First-principles data

Compound; Space group; System; Method; Remark; Calculated band-gap energy [eV]
Sr2AcUO6; P2_1/c; -; DFT-HSE06; -; 3.96
CsUSe2; R-3m; -; DFT-HSE06; -; 0.66
SrCaMn2O6; P2_1/m; -; DFT-HSE06; -; 2.18
NbRu; Pmma; -; DFT-r2SCAN; -; 0.00
GaB2N2As; Fmm2; -; DFT-HSE06; -; 1.54
Ni2RhCu; Cm; -; DFT-HSE06; -; 0.00
Cu5GaSe6; Fmm2; -; DFT-r2SCAN; -; 0.00
Ta3B; Pmc21; -; DFT-r2SCAN; -; 0.00
MgZrN2 (101); I4_1/amd; 4.0 Å film; DFT-HSE06; doubtful; 2.80
TlReO4; I41/a; -; r2SCAN+rVV10; -; 3.08
LiH; Fm-3m; -; PBE0; -; 4.63
LiCuHPS4; P1; -; DFT-r2SCAN; -; 1.91
Li3YPu2S6; C2/m; -; DFT-HSE06; -; 2.42
Sb4O2S2TeSe; Cm; -; DD-r2SCANH; -; 1.33
K3PtH5; P4/mbm; -; DFT-r2SCAN; -; 3.47
K5AuP2; R-3m; (11-20) surface, 13.9 Å film; HISS+SOC; -; 0.70